Simulation summary

1. amorphous As31Ge12Sb9Se48: r2SCAN+rVV10 (remark: a learned potential made the glass; its conductivities tend to be high) minimum thermal conductivity κ<sub>min</sub> at 300 K from the Cahill model 0.27 W/mK, glass-limit thermal conductivity from Cahill's formula for T ≫ Θ<sub>D</sub> 0.27 W/mK, longitudinal sound velocity v<sub>l</sub> 2.27 km/s, shear wave speed 1.20 km/s